DFT results

According to BEEF-vdW, CaC4Se4 (space group I41/amd, #141) has a volume of the conventional unit cell of 1026 Å³ and a number of atoms in the cell of 36. According to DFT-PBEsol, Mg5SeTe4 (space group I-4, #82) has a unit cell volume of 635.9 Å³ and a number of atoms in the cell of 20. At the DFT-r2SCAN level, HfNbRe2 (space group C2/m) shows a cell volume V (8 atoms) of 133.0 Å³. At the HSE06+D3(BJ) level, dialuminum triselenide (space group Cmc21, #36) shows a cell volume of 435.0 Å³ and a number of formula units Z of 4. At the HISS+SOC level, MgHg4Se5 (space group I-4) shows a volume of the conventional unit cell of 560.8 Å³ and a number of formula units Z of 2. At the DFT-HSE06 level, Ba2SnS4 (space group Ama2, #40) shows a unit cell volume (Z = 4) of 861.7 Å³. At the DFT (LDA) level, MoWP2I2 (space group P-6m2) shows a unit cell volume of 118.6 Å³ and a number of formula units Z of 1. At the DFT-r2SCAN level, Zr3TaCo8 (space group R3m) shows a unit cell volume (hexagonal axes, Z = 3) of 491.8 Å³ and a volume per atom of 13.66 Å³. At the PET-OMat-S (machine-learned potential) level, zinc-blende tin monocarbide shows a conventional cell volume (8 atoms) of 131.3 Å³. According to DFT-r2SCAN, Cd2GeSiSb4 (space group I-4, #82) has a unit cell volume of 495.2 Å³, a number of formula units Z of 2 and a volume per atom of 30.95 Å³. According to DFT-PBEsol, Ta2CO (space group P4/mmm, #123) has a cell volume V of 43.46 Å³ and a number of atoms in the cell of 4. At the DFT-r2SCAN level, titanium monosilicide (space group P-6m2, #187) shows a conventional cell volume (Z = 1) of 36.00 Å³. According to DFT-HSE06, ScInO3 (space group R3c, #161) has a cell volume V (hexagonal axes) of 365.1 Å³, a number of atoms in the cell of 30 and a volume per atom of 12.17 Å³. At the PET-OMat-S (machine-learned potential) level, MgCd5S3Te3 (space group Pm) shows a cell volume of 363.4 Å³, a number of atoms in the cell of 12 and a volume per atom of 30.28 Å³. According to DFT-HSE06, BaYFe2O5 (space group P4/mmm) (remark: not the ground state) has a conventional cell volume of 115.1 Å³ and a number of formula units Z of 1. According to DFT-r2SCAN, Co3Ga2Sn2 (space group Immm) has a volume of the unit cell of 209.0 Å³, a number of atoms in the cell of 14 and a volume per atom of 14.93 Å³. At the BEEF-vdW level, Na3Tl2Br5 (space group C2/m) shows a cell volume of 670.4 Å³ and a number of atoms in the cell of 20. At the vdW-DF2 level, SrAgZn (space group P-62m, #189) (remark: doubtful: it relaxed to a cell whose proportions differ from the given one's by over 8%) shows a volume of the unit cell of 254.2 Å³, a number of atoms in the cell of 9 and a volume per atom of 28.25 Å³. At the DFT (LDA) level, MnPt5Sb (space group P4/mmm, #123) shows a unit cell volume of 113.0 Å³ and a number of formula units Z of 1. At the PET-MAD-S 1.6 (machine-learned potential) level, PtAu4Cu5 (space group P4/mmm, #123) shows a conventional cell volume of 144.2 Å³, a number of formula units Z of 1 and a volume per atom of 14.42 Å³. According to DFT-PBEsol, hcp nickel (space group P63/mmc, #194) has a unit cell volume of 20.78 Å³ and a number of atoms in the cell of 2. At the DFT-PBEsol level, NbMoCu3Al3 (space group Pmm2, #25) shows a volume of the unit cell (Z = 1) of 112.6 Å³ and a volume per atom of 14.08 Å³. At the DFT-r2SCAN level, RbO3I (space group R3m, #160) shows a unit cell volume (hexagonal axes, 15 atoms) of 278.4 Å³ and a volume per atom of 18.56 Å³. According to PET-OMat-S (machine-learned potential), CsCl-type CuTi has a unit cell volume (2 atoms) of 29.10 Å³. According to DFT (LDA), Ti2SiC (space group P4/mmm) has a unit-cell volume (4 atoms) of 50.45 Å³. According to DFT-r2SCAN, RbK2H3 (space group P-3m1, #164) has a volume of the conventional unit cell of 144.4 Å³ and a number of atoms in the cell of 6. At the DFT-PBEsol level, NaAlBiH (space group P63mc) shows a volume of the unit cell (Z = 2) of 185.3 Å³ and a volume per atom of 23.16 Å³. According to DFT-PBEsol, Cu2CoGa (space group Fm-3m) has a unit cell volume of 185.9 Å³ and a number of atoms in the cell of 16. At the DFT-r2SCAN level, samarium oxide chloride (space group P4/nmm, #129) shows a unit cell volume of 107.1 Å³ and a number of atoms in the cell of 6. At the MACE-MPA-0 (machine-learned potential) level, α-ferric orthophosphate (space group P3121, #152) (remark: not the ground state) shows a unit-cell volume (18 atoms) of 293.0 Å³ and a volume per atom of 16.28 Å³. At the DFT-PBEsol level, AuAg9In2 (space group P4/mmm, #123) shows a volume of the conventional unit cell of 208.5 Å³, a number of atoms in the cell of 12 and a volume per atom of 17.38 Å³. According to PBE+D3(BJ), HfSnSe4 (space group Cm, #8) has a unit cell volume (Z = 2) of 303.4 Å³ and a volume per atom of 25.28 Å³.